Simulation summary

Hg$_{2}$NpO$_{4}$ (P$\bar{1}$)
functional: r²SCAN+rVV10
thermal-conductivity-weighted median phonon mean free path at 300 K from r2SCAN BTE calculations: 7.1 nm
4-phonon to total scattering rate ratio for heat-carrying modes (phonon BTE, r2SCAN, 300 K): 20.1 %

Ni$_{2}$SiP (Pbca)
functional: r2SCAN meta-GGA
C44: 69.1 GPa
C55: 123 GPa
C66: 77.2 GPa

Cu$_{4}$Mg$_{2}$V$_{6}$O$_{21}$ (P1)
functional: r²SCAN+U
μ_0M_s: 0.053 T

CaVF$_{6}$ (C2/m)
functional: HSE06 hybrid DFT
calculated direct band gap: 3.32 eV

BaRhZnGa (R3m)
functional: r2SCAN meta-GGA
C11: 125 GPa
C12: 66.9 GPa
C13: 27.6 GPa
C33: 86.7 GPa
C44: 9.6 GPa
C14: -1.4 GPa

Tl5AsTe (P21/m)
functional: r²SCAN+rVV10
Bader volume averaged over Tl sites: 31.6 Å^3
Bader volume averaged over As sites: 28.5 Å^3
Bader volume averaged over Te sites: 37.9 Å^3

Ba$_{4}$Ru$_{3}$O$_{10}$ (I4/mmm)
functional: r2SCAN meta-GGA
C11: 283 GPa
C12: 91.2 GPa
C13: 78.2 GPa
C33: 246 GPa
C44: 58.7 GPa
C66: 82.8 GPa

BaIr$_{2}$Co (R3m)
functional: vdW-DF-C09
remark: doubtful: it includes the strain energy of another functional's geometry
E$_{form}$: 0.06 eV/atom

Ni$_{5}$Al$_{3}$ (Cmmm), +1% (100) biaxial strain
functional: PET-OMat-S (machine-learned potential)
cell volume per atom: 11.7 A^3/atom

junction between CdS$_{0.9375}$Se$_{0.0625}$ and ZnS$_{0.4375}$Te$_{0.5625}$, strained to InP (001)
functional: HSE06 + SOC
conduction band step from CdS$_{0.9375}$Se$_{0.0625}$ to ZnS$_{0.4375}$Te$_{0.5625}$: 0.976 eV
valence band step from ZnS$_{0.4375}$Te$_{0.5625}$ to CdS$_{0.9375}$Se$_{0.0625}$: -1.071 eV
calculated band gap E$_{g}$ of CdS$_{0.9375}$Se$_{0.0625}$: 2.033 eV
calculated band gap E$_{g}$ of ZnS$_{0.4375}$Te$_{0.5625}$: 1.938 eV

bilayer with WSe$_{2}$ on top of HfSe$_{2}$
functional: HSE06 with r²SCAN's spin-orbit shift
calculated band gap E$_{g}$ of HfSe$_{2}$: 1.13 eV
calculated band gap E$_{g}$ of WSe$_{2}$: 1.72 eV

tetragonal Sr$_{2}$TiO$_{4}$(001)/hexagonal SrCuAs(10$\bar{1}$0) heterointerface
functional: r²SCAN+rVV10 with HSE06 band edges
valence band step from SrCuAs to Sr$_{2}$TiO$_{4}$: -2.91 eV
conduction band step from SrCuAs to Sr$_{2}$TiO$_{4}$: 0.10 eV

Sc$_{4}$Pd$_{3}$In (R$\bar{3}$m)
functional: r2SCAN meta-GGA
remark: metallic, and in good metals electrons carry most of the heat
B/G ratio: 2.90
speed of longitudinal sound waves: 4.82 km/s
transverse elastic wave velocity v$_{t}$: 2.34 km/s
Debye sound velocity v$_{D}$: 2.63 km/s
characteristic Debye temperature Θ: 294 K
minimum lattice thermal conductivity: 0.74 W/m-K

ZnCoTi(PO4)3 (R3c)
functional: r²SCAN+U
Bader volume averaged over Zn sites: 10.0 Å^3
Bader volume averaged over Co sites: 7.5 Å^3
Bader volume averaged over Ti sites: 6.8 Å^3
Bader volume averaged over P sites: 2.8 Å^3
Bader volume averaged over O sites: 15.0 Å^3

KBaBiUO$_{7}$ (Imma), temperature: 900, carriers: electrons, doping: 19
functional: AMSET, without screening, in r²SCAN with spin-orbit coupling
AMSET electron drift mobility at T = 900 K: 1 cm²/(V s)
S (AMSET, n$_{e}$ = 10¹⁹ cm⁻³, T = 900 K): -573 μV K⁻¹
peak n-type thermoelectric power factor S²σ at 900 K from AMSET: 2.7 μW/(cm K²)

Na$_{10}$O$_{3}$Cl$_{4}$ (I4/mmm)
functional: r2SCAN meta-GGA
r2SCAN band gap without spin-orbit coupling: 2.73 eV

benitoite-type KMgP$_{3}$O$_{9}$, V$_\text{Mg}$ defect, in the growth environment that most promotes this defect
functional: r²SCAN with HSE06 band edges
remark: further charges may be stable
formation energy at the VBM for charge state -1: 5.40 eV
formation energy at the VBM for charge state -2: 8.29 eV

Hf$_{2}$PdAu$_{3}$ (P4mm)
functional: r2SCAN meta-GGA
mass per unit volume: 16.28 g/cm3
energy relative to competing phases: -23 meV/atom
cohesive energy: 5.24 eV/atom
Fermi-level density of states: 0.23 per eV per atom

TaI$_{2}$Cl$_{3}$ (P$\bar{1}$), V$_\text{Cl}$ defect, site multiplicity 2, Wyckoff letter i, coordinates 0.27, 0.0, 0.25
functional: HSE06 hybrid DFT
remark: further charges may be stable
(+1/0) defect level above the top of the valence band: 1.58 eV
donor ionization energy (+1/0): 0.86 eV

bcc Ta(110) deposited on rhombohedral KTbS$_{2}$(10$\bar{1}$4)
functional: r²SCAN+rVV10 with HSE06 band edges
remark: this method failed a lab check: a barrier's change between two metals on one substrate; 4f levels left out
Schottky barrier height for electrons: 0.51 eV
Schottky barrier height for holes: 2.63 eV

TaMoPt$_{6}$ (Pmm2)
functional: r2SCAN meta-GGA
compression modulus: 287 GPa

NaTi$_{5}$Se$_{8}$ (C2/m), neutral V$_\text{Se}$ defect (site 4 of 4), 28-atom supercell
functional: GFN1-xTB (tight binding)
density of states within about 0.4 eV of the Fermi energy: 2.457 states/eV per atom

Sr2InRuO6 (P21/c)
functional: r2SCAN meta-GGA
calculated direct band gap: 1.36 eV

Mg$_{13}$Ir (C2/m)
functional: r2SCAN meta-GGA
iridium 5d occupation number per atom: 8.7
Ir 5d-band center vs. E$_{F}$ (occupied states): -2.55 eV